Computed values

Within HSE, a H interstitial defect in CaFe2O4-type Sc2SrO4 is found to have a (1+/1-) CTL above the VBM of 4.09 eV and a (1+/1-) CTL below the CBM of 1.07 eV.

Within r2SCAN with HSE06 band edges, Cl on O's site in Mg2(SeO3)F2 (space group Pnma) (site 4c at 0.16 0.25 0.1, in the growth that favours it most) is found to have a defect formation energy at mid-gap of 2.12 eV.

Within r2SCAN+rVV10, S-Ag-Ge-Si glass (20 at.% Ag, 19 at.% Ge and 11 at.% Si, balance S) (remark: a learned potential made the glass; this method failed its lab check; its conductivities tend to be low) is found to have an Allen-Feldman thermal conductivity at 300 K of 0.230 W m-1 K-1 and an α(300 K) of 0.136 mm²/s.

Within r2SCAN+rVV10 with HSE06 band edges, Pb on Na's site in Na2PbI4 (space group Cmmm) (in the growth that favours it most) is found to have an E_form at the VBM (q = +1) of -1.52 eV, an E_form at the VBM (q = -1) of 3.85 eV, an E_form at the VBM (q = -2) of 6.90 eV and an E_form at the VBM (q = -3) of 10.44 eV.

NiFe2P2O8 (space group P21) was studied in r2SCAN+U shifted to the HSE06 gap, where its lowest photon energy with direct absorption coefficient α_dir ≥ 1 μm⁻¹ equals 3.65 eV, its calculated absorption edge offset above Eg equals 0.28 eV, its lowest photon energy with direct absorption coefficient α_dir ≥ 10 μm⁻¹ equals 5.50 eV, its α at 589 nm (direct transitions only) equals 0.00 per μm and its η_max of an ideal 0.5 μm thick solar cell (direct transitions only) equals 0.6 %.

C9H8Cl2O (space group P21/c) was studied in r2SCAN+rVV10, where its formation energy relative to the convex hull equals 204 meV atom⁻¹, its crystal binding energy relative to isolated atoms equals 4.84 eV atom⁻¹ and its theoretical density equals 1.53 g/cm³.

CaGeS2O8 (space group R-3m) was studied in MACE-MPA-0 (machine-learned potential), where its C11 equals 60.14 GPa, its C12 equals 27.07 GPa, its C13 equals 52.78 GPa, its C33 equals 160.7 GPa and its C44 equals -76.87 GPa.

SnCsS3 (space group P-1) was studied in r2SCAN and r2SCAN+rVV10, where its highest infrared-active longitudinal optical mode frequency equals 368 cm-1.